Simulation summary

At the PBEsol level, CaRhAl5 in P4/mmm shows a cell volume V of 125.1 Å³ and a number of atoms in the cell of 7.
At the PBEsol level, Li8Pb in I4/mmm shows a cell volume V (Z = 2) of 350.9 Å³.